| crystal | case | method | lattice thermal conductivity [W/(m K)] | isotopically pure lattice thermal conductivity [W/(m K)] | lattice thermal conductivity in 100 nm grains [W/(m K)] | lattice thermal diffusivity [mm²/s] | isochoric heat capacity [MJ/(m³ K)] | heat capacity weighted anharmonic linewidth percent of frequency |
|---|---|---|---|---|---|---|---|---|
| rhombohedral BS | at 600 K | r2SCAN+rVV10 | 66 | 69 | 34 | 25 | 2.63 | 0.66 |